## HgI4Li2 (P-42m, no. 111)
PET-OMAD-S (machine-learned potential) results
lowest zone-centre optic mode frequency (negative when imaginary): 30.26 cm^-1
isotropically averaged linear thermal expansion coefficient (TEC) at 300 K: 43.62 ppm/K
Grüneisen parameter at 300 K: 1.276
constant-pressure heat capacity at 300 K: 174.79 J/(mol K)
entropy at 298.15 K: 346.15 J/(mol K)